Zn$_3$SSe$_2$ (P6$_3$mc, hexagonal) | PET-OMAD-S (machine-learned potential) | unit cell volume (Z = 2) 255.6 Å³
NiCeTlSe$_3$ (P2$_1$/m, monoclinic) | r2SCAN+rVV10 | unit cell volume 334.1 Å³ | number of formula units Z 2
NbCoTe$_2$ (Cmce, orthorhombic) | r2SCAN+rVV10 | unit cell volume 726.4 Å³ | number of atoms in the cell 32 | volume per atom 22.70 Å³
Rh$_4$AgTe$_8$ (F$\bar{4}$3m, cubic) | r2SCAN+rVV10 | unit cell volume 1367 Å³ | number of formula units Z 4
Li4CoHfO6 (C2) | r2SCAN+U | unit cell volume 217.7 Å³ | number of formula units Z 2 | volume per atom 9.070 Å³
C$_{28}$H$_{10}$F$_{10}$ (P$\bar{1}$, triclinic) | r2SCAN+rVV10 | unit cell volume 535.7 Å³ | number of formula units Z 1 | volume per atom 11.16 Å³
TiVO$_4$ (Cmmm, orthorhombic) | PET-OMat-S (machine-learned potential) | unit cell volume 126.2 Å³ | number of atoms in the cell 12 | volume per atom 10.51 Å³
Rb3Au3Sb2 (R-3m) | r2SCAN+rVV10 | unit cell volume (hexagonal axes, Z = 3) 774.0 Å³
CaNa$_2$GeO$_4$ (P2$_1$3, cubic) | r2SCAN | unit cell volume 446.4 Å³ | number of atoms in the cell 32 | volume per atom 13.95 Å³
Bi$_3$AuCu$_2$Ba$_6$ (Immm, orthorhombic) | PET-MAD-S 1.6 (machine-learned potential) | unit cell volume (Z = 2) 877.9 Å³ | volume per atom 36.58 Å³
Ag$_4$Au (Immm, orthorhombic) | HSE06 | unit cell volume 176.5 Å³ | number of formula units Z 2
RhSr$_3$C$_3$P$_2$N (Pm, monoclinic) | CAM-B3LYP | unit cell volume 444.3 Å³ | number of formula units Z 2
NbCaO$_3$ (Pnma, orthorhombic) | HSE06 | unit cell volume (20 atoms) 244.8 Å³
Lu6Ni2Sn (Immm) | PBEsol | unit cell volume (Z = 4) 812.5 Å³ | volume per atom 22.57 Å³
Nb$_2$ZrC$_3$ (P$\bar{3}$m1, trigonal) | r2SCAN | unit cell volume 70.80 Å³ | number of formula units Z 1
Ag2CuAsSe4 (I-4) | HSE06 | unit cell volume (16 atoms) 394.4 Å³
δ′-NbN (P63/mmc) | r2SCAN | unit cell volume (Z = 2) 42.62 Å³ | volume per atom 10.66 Å³
CuPt$_4$Ba$_2$As$_3$ (P$\bar{4}$m2, tetragonal) | r2SCAN | unit cell volume 205.5 Å³ | number of formula units Z 1 | volume per atom 20.55 Å³
ScTa4C4 (P-3m1) | r2SCAN | unit cell volume (Z = 1) 110.3 Å³
Na2Nb2SeS3 (P3m1) | r2SCAN | unit cell volume 147.9 Å³ | number of atoms in the cell 8
TiCsCl$_3$ (P6$_3$/mmc, hexagonal) | r2SCAN+U+rVV10 | unit cell volume (10 atoms) 279.6 Å³ | volume per atom 27.96 Å³
Cr$_9$NiCa$_{10}$O$_{40}$ (I$\bar{4}$m2, tetragonal) | r2SCAN+U | unit cell volume (120 atoms) 1634 Å³
Sb$_2$Te$_5$ (C2/m, monoclinic) | vdW-DF3-opt1 | unit cell volume (Z = 2) 484.9 Å³ | volume per atom 34.63 Å³
SbSO (I4/mmm, tetragonal) | SevenNet-0 (machine-learned potential) | unit cell volume 211.8 Å³ | number of formula units Z 4 | volume per atom 17.65 Å³
GaAs (R$\bar{3}$m, rhombohedral) | PBEsol | unit cell volume (hexagonal axes) 276.3 Å³ | number of atoms in the cell 12
CaZn2O3 (C2) | SevenNet-l3i5 (machine-learned potential) | unit cell volume 335.6 Å³ | number of formula units Z 4 | volume per atom 13.98 Å³
beta-ZnNi (Pm$\bar{3}$m, cubic) | CHGNet 0.3.0 (machine-learned potential) | unit cell volume 24.11 Å³ | number of formula units Z 1
GaLa$_2$Si$_2$ (Immm, orthorhombic) | PET-MAD-S 1.6 (machine-learned potential) | unit cell volume (10 atoms) 235.5 Å³
Mg2Cd3S5 (Imm2) | LDA | unit cell volume 467.4 Å³ | number of atoms in the cell 20
TaTiSi$_4$ (Amm2, orthorhombic) | LDA | unit cell volume 168.1 Å³ | number of formula units Z 2 | volume per atom 14.00 Å³
HgIn2Te4 (I-42m) | MS2 | unit cell volume (Z = 2) 489.4 Å³ | volume per atom 34.96 Å³
C$_{10}$H$_4$F$_2$O$_2$Te (Pnma, orthorhombic) | r2SCAN+D3(BJ) | unit cell volume 923.7 Å³ | number of formula units Z 4